Simulation summary

GGA-PBE gives PbZnH4 (P4/mmm) a cell volume (6 atoms) of 67.01 Å³.

r²SCAN gives Sr(PF6)F (P4/nmm) a cell volume (18 atoms) of 238.0 Å³.

r2SCAN+U predicts that iron microcline (KFeSi3O8) has a cell volume (26 atoms) of 378.6 Å³ and a volume per atom of 14.56 Å³.

r²SCAN gives double perovskite Ca2InTaO6 a cell volume of 249.4 Å³, a number of formula units Z of 2 and a volume per atom of 12.47 Å³.

r2SCAN+rVV10 predicts that Na5NiS4 (I-42m) has a cell volume (20 atoms) of 450.2 Å³.

r²SCAN gives TiIr2 (Cmcm) a cell volume (12 atoms) of 176.3 Å³.

r²SCAN predicts that Lu(SeO3)F (P2_1/m) has a cell volume of 191.5 Å³ and a number of atoms in the cell of 12.

rev-vdW-DF2 gives Ta4WN4Cl4 (P3m1) a cell volume of 224.8 Å³ and a number of atoms in the cell of 13.